| Crystal | Space group | Functional | ε_1 at 633 nm | Imaginary dielectric function ε_2(633 nm) |
|---|---|---|---|---|
| Ge2SbTe4 | C2/m | r2SCAN+rVV10 | 11 | 30 |
| Y2Ru3IrGe4 | P-4m2 | r2SCAN | 6.2 | 14 |
| SrRhCu2 | R-3m | r2SCAN | -0.05 | 18 |
| Pt2SnBi | Pmmn | r2SCAN | -14 | 20 |
| Pd7AuP2 | I4/mmm | r2SCAN | -4.1 | 14 |
| CaNi2Sb2 | I4/mmm | r2SCAN | 2.4 | 14 |
| Ba2Pt3AuIn4 | P-4m2 | r2SCAN | -8.7 | 16 |
| Pd5Sb | Cmmm | r2SCAN | -7.6 | 21 |
| NaTlTe2 | P-6m2 | r2SCAN+rVV10 | 0.57 | 6.0 |
| Zr6RuAl2 | P-62m | r2SCAN | 3.8 | 20 |